Simulation summary

- Hg2ZnS3 [Cmc2_1]: HSE06+SOC undoped Seebeck coefficient (900 K) -519 μV/K
- ReTeS [F-43m]: r2SCAN+SOC (remark: The undoped crystal's own electrons and holes change the coefficient by 10 μV/K or more up to 10¹⁹ per cm³ at 300 K, up to 10¹⁹ at 600 K and up to 10²⁰ at 900 K, and the second set's often at heavier doping and lower temperature too. Those values hang on the gap, and on giving electrons and holes the same relaxation time. r2SCAN usually makes a gap too narrow. HSE06 gives these bands a gap of 0.43 eV) undoped Seebeck coefficient (300 K) 42 μV/K, undoped Seebeck coefficient (600 K) 95 μV/K, undoped Seebeck coefficient (900 K) 122 μV/K
- Be2Si2As3P [C2]: r2SCAN+SOC undoped Seebeck coefficient (900 K) 9 μV/K
- orthorhombic SiP [Cmc2_1]: r2SCAN+SOC undoped Seebeck coefficient (900 K) -479 μV/K
- Cu3PS4 [Pmn2_1]: r2SCAN+SOC (remark: The undoped crystal's own electrons and holes change the coefficient by 10 μV/K or more up to 10¹⁸ per cm³ at 900 K, and the second set's often at heavier doping and lower temperature too. Those values hang on the gap, and on giving electrons and holes the same relaxation time. r2SCAN usually makes a gap too narrow. HSE06 gives these bands a gap of 2.24 eV) undoped Seebeck coefficient (900 K) -183 μV/K
- HfZrTiPd4As4 [Pm]: HSE06+SOC undoped Seebeck coefficient (300 K) 3 μV/K, undoped Seebeck coefficient (600 K) 6 μV/K, undoped Seebeck coefficient (900 K) 11 μV/K
- Cu2In2Te3S [C2]: r2SCAN+SOC (remark: The undoped crystal's own electrons and holes change the coefficient by 10 μV/K or more up to 10¹⁸ per cm³ at 600 K and up to 10¹⁹ at 900 K, and the second set's often at heavier doping and lower temperature too. Those values, of which some even have their sign reversed, hang on the gap, and on giving electrons and holes the same relaxation time. r2SCAN usually makes a gap too narrow. HSE06 gives these bands a gap of 0.85 eV) undoped Seebeck coefficient (best conducting, 300 K) -398 μV/K, undoped Seebeck coefficient (best conducting, 600 K) -212 μV/K, undoped Seebeck coefficient (best conducting, 900 K) -160 μV/K, undoped Seebeck coefficient (second, 300 K) -450 μV/K, undoped Seebeck coefficient (second, 600 K) -222 μV/K, undoped Seebeck coefficient (second, 900 K) -160 μV/K
- ZrGeTe3Se [Cmc21]: r2SCAN+SOC (remark: The undoped crystal's own electrons and holes change the coefficient by 10 μV/K or more up to 10¹⁸ per cm³ at 600 K and up to 10¹⁹ at 900 K, and the second set's often at heavier doping and lower temperature too. Those values hang on the gap, and on giving electrons and holes the same relaxation time. r2SCAN usually makes a gap too narrow. HSE06 gives these bands a gap of 0.84 eV) undoped Seebeck coefficient (a, 300 K) -302 μV/K, undoped Seebeck coefficient (a, 600 K) -167 μV/K, undoped Seebeck coefficient (a, 900 K) -69 μV/K, undoped Seebeck coefficient (b, 300 K) 161 μV/K, undoped Seebeck coefficient (b, 600 K) 95 μV/K, undoped Seebeck coefficient (b, 900 K) 70 μV/K
- CuAuGa2S4 [I-4]: r2SCAN+SOC (remark: The undoped crystal's own electrons and holes change the coefficient by 10 μV/K or more up to 10¹⁹ per cm³ at 900 K, and the second set's often at heavier doping and lower temperature too. Those values hang on the gap, and on giving electrons and holes the same relaxation time. r2SCAN usually makes a gap too narrow. HSE06 gives these bands a gap of 1.59 eV) undoped Seebeck coefficient (600 K) -512 μV/K, undoped Seebeck coefficient (900 K) -346 μV/K
- Cd2Sn2SbAs3 [C2]: r2SCAN+SOC (remark: The undoped crystal's own electrons and holes change the coefficient by 10 μV/K or more up to 10¹⁹ per cm³ at 300 K, up to 10¹⁹ at 600 K and up to 10²⁰ at 900 K, and the second set's often at heavier doping and lower temperature too. Those values, of which some even have their sign reversed, hang on the gap, and on giving electrons and holes the same relaxation time. r2SCAN usually makes a gap too narrow. HSE06 gives these bands a gap of 0.11 eV) undoped Seebeck coefficient (third, 300 K) -77 μV/K, undoped Seebeck coefficient (third, 600 K) -64 μV/K, undoped Seebeck coefficient (third, 900 K) -61 μV/K
- half-Heusler TaRuSb: r2SCAN+SOC (remark: The undoped crystal's own electrons and holes change the coefficient by 10 μV/K or more up to 10¹⁹ per cm³ at 900 K, and the second set's often at heavier doping and lower temperature too. Those values hang on the gap, and on giving electrons and holes the same relaxation time. HSE06 gives these bands a gap of 1.27 eV) undoped Seebeck coefficient (600 K) -246 μV/K, undoped Seebeck coefficient (900 K) -157 μV/K
- Ca2Zn2As3 [C2/m]: r2SCAN+SOC (remark: The undoped crystal's own electrons and holes change the coefficient by 10 μV/K or more up to 10¹⁸ per cm³ at 600 K and up to 10¹⁹ at 900 K, and the second set's often at heavier doping and lower temperature too. Those values hang on the gap, and on giving electrons and holes the same relaxation time. r2SCAN usually makes a gap too narrow. HSE06 gives these bands a gap of 0.80 eV) undoped Seebeck coefficient (third, 300 K) -384 μV/K, undoped Seebeck coefficient (third, 600 K) -182 μV/K, undoped Seebeck coefficient (third, 900 K) -94 μV/K
- beta-Zr2N2S: HSE06+SOC undoped Seebeck coefficient (a, 900 K) -292 μV/K
- HoAgTe2 [P-42_1m]: r2SCAN+SOC (remark: The undoped crystal's own electrons and holes change the coefficient by 10 μV/K or more up to 10¹⁸ per cm³ at 900 K, and the second set's often at heavier doping and lower temperature too. Those values hang on the gap, and on giving electrons and holes the same relaxation time. r2SCAN usually makes a gap too narrow. In the DFT code and without spin-orbit coupling, HSE06 gives these bands a gap of 1.42 eV) undoped Seebeck coefficient (a, 600 K) 414 μV/K, undoped Seebeck coefficient (a, 900 K) 282 μV/K, undoped Seebeck coefficient (c, 600 K) -245 μV/K, undoped Seebeck coefficient (c, 900 K) -204 μV/K
- rhombohedral Bi2Te3 [R-3m]: HSE06+SOC undoped Seebeck coefficient (a, 600 K) -16 μV/K, undoped Seebeck coefficient (c, 300 K) 283 μV/K, undoped Seebeck coefficient (c, 600 K) 232 μV/K, undoped Seebeck coefficient (c, 900 K) 196 μV/K
- Ba2ZnBi2 [Ibam]: r2SCAN+SOC (remark: The undoped crystal's own electrons and holes change the coefficient by 10 μV/K or more up to 10²⁰ per cm³ at 300 K, up to 10²⁰ at 600 K and up to 10²⁰ at 900 K, and the second set's often at heavier doping and lower temperature too. Those values hang on the overlap, and on giving electrons and holes the same relaxation time. r2SCAN can close a real gap. HSE06 gives these bands no gap) undoped Seebeck coefficient (c, 300 K) 42 μV/K, undoped Seebeck coefficient (c, 600 K) 52 μV/K, undoped Seebeck coefficient (c, 900 K) 49 μV/K
- Cu2Nb8O21 [C2/m]: r2SCAN+SOC (remark: The undoped crystal's own electrons and holes change the coefficient by 10 μV/K or more up to 10¹⁸ per cm³ at 600 K and up to 10¹⁹ at 900 K, and the second set's often at heavier doping and lower temperature too. Those values, of which some even have their sign reversed, hang on the gap, and on giving electrons and holes the same relaxation time. r2SCAN usually makes a gap too narrow. HSE06 gives these bands a gap of 2.09 eV; The holes are so heavy that they may hop rather than move in bands, which the calculation assumes) undoped Seebeck coefficient (600 K) -547 μV/K, undoped Seebeck coefficient (900 K) -351 μV/K
- D024 HfPd3 [P63/mmc]: r2SCAN+SOC (remark: The undoped crystal's own electrons and holes change the coefficient by 10 μV/K or more up to 10²¹ per cm³ at 300 K, up to 10²¹ at 600 K and up to 10²¹ at 900 K, and the second set's often at heavier doping and lower temperature too. Those values hang on the overlap, and on giving electrons and holes the same relaxation time. HSE06 gives these bands no gap) undoped Seebeck coefficient (a, 300 K) 6 μV/K, undoped Seebeck coefficient (a, 600 K) 12 μV/K, undoped Seebeck coefficient (a, 900 K) 18 μV/K, undoped Seebeck coefficient (c, 300 K) -4 μV/K, undoped Seebeck coefficient (c, 600 K) -7 μV/K, undoped Seebeck coefficient (c, 900 K) -7 μV/K
- CuIn2AsS2 [I-4m2]: r2SCAN+SOC (remark: The undoped crystal's own electrons and holes change the coefficient by 10 μV/K or more up to 10¹⁹ per cm³ at 300 K, up to 10²⁰ at 600 K and up to 10²⁰ at 900 K, and the second set's often at heavier doping and lower temperature too. Those values, of which some even have their sign reversed, hang on the overlap, and on giving electrons and holes the same relaxation time. r2SCAN can close a real gap) undoped Seebeck coefficient (600 K) -51 μV/K, undoped Seebeck coefficient (900 K) -56 μV/K
- Ba3ZnON2 [P4/mmm]: r2SCAN+SOC (remark: The undoped crystal's own electrons and holes change the coefficient by 10 μV/K or more up to 10¹⁸ per cm³ at 600 K and up to 10¹⁹ at 900 K, and the second set's often at heavier doping and lower temperature too. Those values, of which some even have their sign reversed, hang on the gap, and on giving electrons and holes the same relaxation time. r2SCAN usually makes a gap too narrow. HSE06 gives these bands a gap of 1.21 eV) undoped Seebeck coefficient (300 K) -280 μV/K, undoped Seebeck coefficient (600 K) -178 μV/K, undoped Seebeck coefficient (900 K) -138 μV/K
- Ba2Zn3As2O2 [I4/mmm]: r2SCAN+SOC (remark: The undoped crystal's own electrons and holes change the coefficient by 10 μV/K or more up to 10¹⁸ per cm³ at 600 K and up to 10¹⁹ at 900 K, and the second set's often at heavier doping and lower temperature too. Those values, of which some even have their sign reversed, hang on the gap, and on giving electrons and holes the same relaxation time. r2SCAN usually makes a gap too narrow. HSE06 gives these bands a gap of 0.96 eV) undoped Seebeck coefficient (a, 300 K) -323 μV/K, undoped Seebeck coefficient (a, 600 K) -228 μV/K, undoped Seebeck coefficient (a, 900 K) -165 μV/K, undoped Seebeck coefficient (c, 300 K) -552 μV/K, undoped Seebeck coefficient (c, 600 K) -483 μV/K, undoped Seebeck coefficient (c, 900 K) -405 μV/K
- ZrCl [R-3m]: HSE06+SOC undoped Seebeck coefficient (a, 300 K) -29 μV/K, undoped Seebeck coefficient (a, 600 K) -32 μV/K, undoped Seebeck coefficient (a, 900 K) -34 μV/K, undoped Seebeck coefficient (c, 300 K) -115 μV/K
- ThSiSe [I4/mmm]: r2SCAN+SOC (remark: The undoped crystal's own electrons and holes change the coefficient by 10 μV/K or more up to 10²⁰ per cm³ at 300 K, up to 10²¹ at 600 K and up to 10²¹ at 900 K, and the second set's often at heavier doping and lower temperature too. Those values hang on the overlap, and on giving electrons and holes the same relaxation time. r2SCAN can close a real gap. HSE06 gives these bands no gap) undoped Seebeck coefficient (a, 600 K) 33 μV/K
- Cd5OS4 [I-4m2]: r2SCAN+SOC (remark: The undoped crystal's own electrons and holes change the coefficient by 10 μV/K or more up to 10¹⁸ per cm³ at 900 K, and the second set's often at heavier doping and lower temperature too. Those values hang on the gap, and on giving electrons and holes the same relaxation time. r2SCAN usually makes a gap too narrow) undoped Seebeck coefficient (a, 900 K) -475 μV/K, undoped Seebeck coefficient (c, 900 K) -601 μV/K